1. orthorhombic Ag2POF5 in No. 44: SOGGA cell volume V (18 atoms) 285.3 Å³
2. trigonal TiTaCN in No. 157: r²SCAN volume of the unit cell (Z = 3) 136.7 Å³
3. tetragonal GdBi2O4Cl in No. 123: MACE-MPA-0 (machine-learned potential) cell volume (Z = 1) 140.9 Å³, volume per atom 17.61 Å³
4. tetragonal TaNbNi6 in No. 123: PET-OMat-S (machine-learned potential) cell volume V 99.61 Å³, number of formula units Z 1
5. tetragonal NaGaSi in No. 129: PET-OMAD-S (machine-learned potential) unit cell volume (Z = 2) 124.3 Å³, volume per atom 20.72 Å³
6. β-Ge3N4 in No. 176: PET-OMAD-S (machine-learned potential) volume of the conventional unit cell 173.1 Å³, number of formula units Z 2, volume per atom 12.37 Å³
7. rhombohedral PbGe10Te6 in No. 166: r2SCAN+rVV10 volume of the conventional unit cell (hexagonal axes, 51 atoms) 1363 Å³, volume per atom 26.73 Å³
8. rhombohedral Ge2TeSe in No. 166: r²SCAN unit cell volume (hexagonal axes, 12 atoms) 292.6 Å³
9. trigonal GeSb4Se7 in No. 164: vdW-DF-cx conventional cell volume (Z = 1) 308.5 Å³, volume per atom 25.71 Å³
10. HfNb3C4 in C2/m: r²SCAN unit cell volume (Z = 2) 184.5 Å³
11. BaCu2AlS4 in I-42m: vdW-DF2 cell volume V 368.1 Å³, number of formula units Z 2
12. orthorhombic Ag3PO4 in No. 62: MACE-MPA-0 (machine-learned potential) volume of the conventional unit cell (32 atoms) 473.0 Å³
13. tetragonal Fe3Ga2Al in No. 123: GGA-PBEsol unit-cell volume 69.49 Å³, number of formula units Z 1
14. monoclinic In2AlN2 in No. 6: r²SCAN unit cell volume (80 atoms) 1245 Å³
15. monoclinic Rb3SbF6 in No. 14: r2SCAN+rVV10 volume of the conventional unit cell 414.0 Å³, number of atoms in the cell 20
16. cubic Fr2KCrH6 in No. 225: r²SCAN unit cell volume 740.8 Å³, number of formula units Z 4
17. B2 ZrRu in No. 221: AM05 volume of the conventional unit cell 33.66 Å³, number of formula units Z 1
18. rhombohedral K8Pb in No. 148: r²SCAN conventional cell volume (hexagonal axes) 1751 Å³, number of atoms in the cell 27, volume per atom 64.84 Å³
19. InAlSn2 in P4/mmm: r²SCAN unit-cell volume 98.24 Å³, number of atoms in the cell 4
20. monoclinic SbSBr in No. 12: vdW-DF2 volume of the unit cell (12 atoms) 370.2 Å³
21. tetragonal Ge2Si in No. 140: MACE-MPA-0 (machine-learned potential) conventional cell volume (12 atoms) 219.8 Å³
22. rhombohedral La2LuScO6 in No. 146: GGA-PBEsol unit-cell volume (hexagonal axes) 478.0 Å³, number of formula units Z 3
23. Mg2AgF5 in Cmcm: r²SCAN unit cell volume (32 atoms) 395.5 Å³, volume per atom 12.36 Å³
24. orthorhombic In14SnSb in No. 38: r²SCAN unit-cell volume 863.4 Å³, number of formula units Z 2